Simulation summary

tetragonal LiCaP (P4/nmm) by LAK => volume of the conventional unit cell (6 atoms) 115.1 Å³
monoclinic CuFeO(OH)₂F (Cc) by r2SCAN+rVV10 => volume of the conventional unit cell (Z = 4) 268.5 Å³
BaMgCd2O4 (P4/mmm) by GGA-PBE => cell volume 127.9 Å³, number of atoms in the cell 8
Ca3GdTe4 (R-3m) by r²SCAN => conventional cell volume (hexagonal axes, 24 atoms) 760.6 Å³, volume per atom 31.69 Å³
monoclinic SnNb₂O₆ (tin niobate) (C2/c) by r²SCAN => cell volume V (Z = 4) 468.9 Å³, volume per atom 13.03 Å³
ScZr2Zn3 (P4/mmm) by r²SCAN => conventional cell volume 110.1 Å³, number of formula units Z 1
beta-silver gallium oxide by r²SCAN => conventional cell volume (Z = 4) 218.0 Å³
cubic WGe₂Ru (Fm3̄m) by GGA-PBE => conventional cell volume 236.8 Å³, number of formula units Z 4
tetragonal LiZn₂InSe₄ (I4̄) by r²SCAN => unit cell volume (16 atoms) 388.5 Å³
orthorhombic MgHfO₃ (magnesium hafnate) (Cmcm) by r²SCAN => volume of the unit cell 470.0 Å³, number of atoms in the cell 40
TiTaO4 (Cmmm) by optB88-vdW => volume of the unit cell 136.1 Å³, number of formula units Z 2
orthorhombic PdPt₁₄Zn (Amm2) by r²SCAN => volume of the conventional unit cell (Z = 2) 485.8 Å³
tetragonal Na₃O₄F (I4/mmm) by HSEsol => conventional cell volume (16 atoms) 185.6 Å³
monoclinic Ba₂GeO₄ (barium orthogermanate) (P2₁/m) by r²SCAN => volume of the unit cell 252.4 Å³, number of atoms in the cell 14
tetragonal LiCu₂InTiSe₄ (P4̄2m) by GGA-PBEsol => cell volume 222.6 Å³, number of formula units Z 1, volume per atom 24.73 Å³
tetragonal Tl₂MnSiSe₄ (I4̄2m) by r²SCAN => unit cell volume 428.5 Å³, number of atoms in the cell 16
rhombohedral Nb₂V₃Al (R3̄m) by LDA => unit cell volume (hexagonal axes) 262.5 Å³, number of formula units Z 3
LBO (lithium triborate) by GGA-PBE => volume of the unit cell (Z = 4) 331.2 Å³
orthorhombic Ca₃NiCu₂ (Cmcm) by GGA-PBE => volume of the conventional unit cell 560.4 Å³, number of formula units Z 4
PtSi (Pm-3m) by SevenNet-0 (machine-learned potential) => cell volume V (Z = 1) 29.34 Å³, volume per atom 14.67 Å³
rhombohedral YCrF₆ (R3̄) by PET-OMat-S (machine-learned potential) => cell volume V (hexagonal axes, 24 atoms) 420.8 Å³, volume per atom 17.53 Å³
tetragonal Ta₃Au₂ (I4/mmm) by HSE => unit cell volume (10 atoms) 175.4 Å³
TiCoB4 (Pbam) by r²SCAN => unit cell volume (24 atoms) 192.7 Å³
orthorhombic Ba₁₁InSb₃As₆ (Iba2) by r²SCAN => cell volume V 3102 Å³, number of atoms in the cell 84